Simulation summary

We ran r2SCAN meta-GGA on Sc2RuPt3Si4 (P-4m2) and found that its avg. Bader charge (Sc) is 1.69 e, its avg. Bader charge (Ru) is -0.91 e, its avg. Bader charge (Pt) is -2.29 e and its avg. Bader charge (Si) is 1.11 e.